Computed values

Within LDA, SrPdBr6 in R-3, No. 148 is found to have a cell volume (hexagonal axes) of 662.9 Å³ and a number of formula units Z of 3. Within GGA-PBEsol, LaPt5 in P6/mmm, No. 191 is found to have a unit cell volume of 109.7 Å³, a number of formula units Z of 1 and a volume per atom of 18.28 Å³.